Simulation summary

DFT (r2SCAN) gives Ta2MnRu (space group P4/mmm) a formation energy of -0.26 eV per atom.
DFT (r2SCAN) gives Ag3SeF (space group #146) a formation energy of -0.53 eV per atom.
r2SCAN+rVV10 gives ZnInAsSe (space group R3m) a formation energy of -0.55 eV per atom.
r2SCAN+rVV10 predicts that Rb2LaDySe4 (space group P2/m) has a formation energy of -2.05 eV per atom.
DFT (r2SCAN) gives SrMg8Pd4 (space group I4/mmm) a formation energy of -0.46 eV per atom.
optB86b-vdW predicts that Ba2PtAl2 (space group #166) (remark: doubtful: it includes the strain energy of another functional's geometry) has a formation energy of -0.58 eV per atom.
r2SCAN+U predicts that BaSr4O5 (space group C2/m) has a formation energy of -2.99 eV per atom.
DFT (r2SCAN) predicts that ScHf3N4 (space group #221) has a formation energy of -2.01 eV per atom.